Ta2NbMo (P4/mmm) by DFT (r2SCAN) → mean Bader charge (Ta) 0.24 e, mean Bader charge (Nb) 0.11 e, mean Bader charge (Mo) -0.59 e
Mg2Ti3VS8 (Cm) by DFT (r2SCAN) → mean Bader charge (Mg) 1.67 e, mean Bader charge (Ti) 1.79 e, mean Bader charge (V) 1.43 e, mean Bader charge (S) -1.27 e
Y2Ga3Al3 (Pmmm) by DFT (r2SCAN) → mean Bader charge (Y) 1.37 e, mean Bader charge (Ga) -0.78 e, mean Bader charge (Al) -0.13 e
CoS (C2/m) by r2SCAN+rVV10 → mean Bader charge (Co) 0.66 e, mean Bader charge (S) -0.66 e
Fr2NaPuCl6 (Fm-3m) by r2SCAN+U → mean Bader charge (Fr) 0.90 e, mean Bader charge (Na) 0.89 e, mean Bader charge (Pu) 2.05 e, mean Bader charge (Cl) -0.79 e
Ti2Si3 (Fmmm) by DFT (r2SCAN) → mean Bader charge (Ti) 1.30 e, mean Bader charge (Si) -0.87 e
Ba2Mg6Au3 (P-62m) by DFT (r2SCAN) → mean Bader charge (Ba) 1.23 e, mean Bader charge (Mg) 0.88 e, mean Bader charge (Au) -2.58 e
VW2 (Fmmm) by DFT (r2SCAN) → mean Bader charge (V) 0.66 e, mean Bader charge (W) -0.33 e